Computed values

1. O3-type NaCrO2: r2SCAN+U electron mass (in the ab plane) 1.5 m_e, electron mass (along c) 3.4 m_e
2. GaCrTe3 [P21/m]: r2SCAN+rVV10 electron mass (along b) 0.91 m_e, electron mass (at 7° from the normal to the bc plane) 1.8 m_e, electron mass (at 7° from c) 6.4 m_e
3. LaAuS2 [Pc]: r2SCAN+rVV10 electron mass (along [10−1]) 0.44 m_e, electron mass (along b) 0.54 m_e, electron mass (at 20° from the normal to the bc plane) 0.92 m_e
4. Mg2Zr5O12 [P-1]: DFT-r2SCAN electron mass (at 30° from the normal to the ac plane) 4.0 m_e, electron mass (at 7° from [01−1]) 4.9 m_e, electron mass (at 17° from a) 7.1 m_e
5. TbBiCl6 [C2]: r2SCAN+rVV10 electron mass (along b) 5.4 m_e, electron mass (at 9° from the normal to the bc plane) 6.1 m_e, electron mass (at 9° from c) 11 m_e
6. RbZnScBr6 [P312]: r2SCAN+rVV10 electron mass (in the ab plane) 1.5 m_e, electron mass (along c) 18 m_e
7. CrAsS3 [Pnma]: r2SCAN+rVV10 electron mass (along b) 0.19 m_e, electron mass (along c) 4.1 m_e, electron mass (along a) 8.3 m_e
8. W2O2(PO4)(P2O7) [P-1]: r2SCAN+U electron mass (along a) 4.0 m_e, electron mass (at 12° from c) 46 m_e
9. PdCrGeO6 [P42nm]: DFT-r2SCAN electron mass (in the ab plane) 8.9 m_e
10. Na4Sc3NpSe8 [R-3m]: DFT-r2SCAN electron mass (in the ab plane) 0.70 m_e, electron mass (along c) 1.4 m_e
11. Pr3OsI3 [P2_1/m]: r2SCAN+rVV10 electron mass (along b) 0.51 m_e, electron mass (at 2° from the normal to the bc plane) 2.1 m_e, electron mass (at 2° from c) 5.8 m_e
12. Mn2Sb3O6Cl [P2/c]: r2SCAN+U+rVV10 electron mass (at 5° from the normal to the bc plane) 0.40 m_e, electron mass (at 5° from c) 1.4 m_e, electron mass (along b) 1.9 m_e
13. Cs2AgP2O7 [Cc]: DFT-r2SCAN electron mass (at 12° from the normal to the ab plane) 2.3 m_e, electron mass (at 12° from a) 26 m_e
14. Cu3ScTe3 [R-3]: DFT-r2SCAN electron mass (in the ab plane) 1.1 m_e, electron mass (along c) 1.1 m_e
15. Ge3F8 [P2_1/c]: r2SCAN+rVV10 electron mass (at 28° from the normal to the ab plane) 0.60 m_e, electron mass (along b) 1.1 m_e, electron mass (at 28° from a) 2.3 m_e
16. ZnInBrCl2 [P2_1/m]: r2SCAN+rVV10 electron mass (along b) 0.79 m_e, electron mass (at 6° from [10−1]) 1.1 m_e, electron mass (along [101]) 1.3 m_e